WMo2S6, 2D sheet | DFT (PBEsol) | VBM depth below vacuum: 5.89 eV
KTiSn2Cl8 [P2/m] | r2SCAN+U+rVV10 | energy separation to the next valence band of the same spin: 0.38 eV
Ru3PdAl4 [Pmmm, No. 47], neutral Ru-on-Al antisite defect (Ru(Al)) (next to 6 Al and 8 Ru), 32-atom cell | r2SCAN meta-GGA | average displacement of first-nearest-neighbor atoms away from the defect site: -0.003 Å | largest displacement magnitude among host-lattice atoms: 0.041 Å
Heusler TiNi2Al | DFT-LDA | mean atomic volume: 12.0 Å³ per atom
Sr2Ge3O8 [P21/c, No. 14] | r2SCAN shifted to the HSE06 gap | n (E ∥ b, λ = 589 nm): 1.69 | refractive index along a* (λ = 589 nm): 1.70 | nc(589 nm): 1.75
ScCu2TaO6 [R3, No. 146] | DFT (PBEsol) (remark: doubtful; without LO-TO splitting) | ω_max(Γ): 746 cm^-1
TaRuAs [F-43m, No. 216] | r2SCAN meta-GGA | C11: 284 GPa | C12: 169 GPa | C44: 85.7 GPa
RaNi2(AsO4)2 [R-3, No. 148] | r2SCAN+U | E_hull: 0.0 meV/atom | calculated density: 5.92 g cm⁻³ | heat of formation with spin-orbit effects included: -1.834 eV per atom